Calculated properties

We ran r2SCAN meta-GGA on Ti2CrPt [P4/mmm] and found that its V_zz at the Ti nucleus is 0.75 ×10²¹ V/m², its electric field gradient asymmetry η at the titanium nucleus is 0.00, its magnitude of the Ti quadrupole coupling constant is 4.48 MHz, its highest-frequency Ti NQR line is 0.960 MHz, its V_zz at the Cr nucleus is 3.68 ×10²¹ V/m² and its electric field gradient asymmetry η at the chromium nucleus is 0.00.
We ran r2SCAN meta-GGA on orthorhombic ordered SnAs0.5P0.5 [Amm2, no. 38] and found that its V_zz at the As nucleus is -6.00 ×10²¹ V/m², its electric field gradient asymmetry η at the arsenic nucleus is 0.02, its magnitude of the As quadrupole coupling constant is 45.1 MHz, its highest-frequency As NQR line is 22.6 MHz, its V_zz at the P nucleus is -1.94 ×10²¹ V/m² and its electric field gradient asymmetry η at the phosphorus nucleus is 0.01.
We ran r2SCAN meta-GGA on tetragonal Pd8P [I4/mmm, no. 139] and found that its V_zz at the P nucleus is 1.21 ×10²¹ V/m² and its electric field gradient asymmetry η at the phosphorus nucleus is 0.00.
We ran r2SCAN meta-GGA on Ba6RhAu2 [Pnnm] and found that its V_zz at the Rh nucleus is 0.72 ×10²¹ V/m².
When NbPd6Au [P4/mmm] is calculated with r2SCAN meta-GGA, the V_zz at the Nb nucleus is -1.23 ×10²¹ V/m², the electric field gradient asymmetry η at the niobium nucleus is 0.00, the magnitude of the Nb quadrupole coupling constant is 9.51 MHz and the highest-frequency Nb NQR line is 1.59 MHz.
When tetragonal YPd2Ge2 [I4/mmm, no. 139] is calculated with r2SCAN meta-GGA, the V_zz at the Y nucleus is -0.53 ×10²¹ V/m², the electric field gradient asymmetry η at the yttrium nucleus is 0.00, the V_zz at the Ge nucleus is 4.43 ×10²¹ V/m², the electric field gradient asymmetry η at the germanium nucleus is 0.00, the magnitude of the Ge quadrupole coupling constant is 21.0 MHz and the highest-frequency Ge NQR line is 3.50 MHz.
When C10H17N3O5S [P21] is calculated with r2SCAN+rVV10, the V_zz at the S nucleus is 22.4 ×10²¹ V/m², the electric field gradient asymmetry η at the sulfur nucleus is 0.46, the magnitude of the S quadrupole coupling constant is 37.5 MHz and the highest-frequency S NQR line is 19.4 MHz.
When tetragonal Sr2Pd3AgSn4 [P-4m2, no. 115] is calculated with r2SCAN meta-GGA, the V_zz at the Sr nucleus is 1.61 ×10²¹ V/m², the electric field gradient asymmetry η at the strontium nucleus is 0.37, the magnitude of the Sr quadrupole coupling constant is 11.9 MHz, the highest-frequency Sr NQR line is 1.96 MHz, the V_zz at the Ag nucleus is 2.05 ×10²¹ V/m² and the electric field gradient asymmetry η at the silver nucleus is 0.00.